Simulation summary

Within r²SCAN, CaFeIr [Imma] (remark: metallic, and in good metals electrons carry most of the heat) is found to have a bulk over shear modulus of 2.33, a longitudinal sound speed of 4.51 km/s, a transverse sound speed of 2.35 km/s, a mean sound speed of 2.63 km/s, a Debye temperature of 303 K and a minimum lattice thermal conductivity of 0.76 W/(m K).

Fe3Si4 [C2/m] was studied in r²SCAN (remark: metallic, and in good metals electrons carry most of the heat), where its bulk over shear modulus equals 1.79, its longitudinal sound speed equals 7.03 km/s, its transverse sound speed equals 3.98 km/s, its mean sound speed equals 4.42 km/s, its Debye temperature equals 558 K and its minimum lattice thermal conductivity equals 1.5 W/(m K).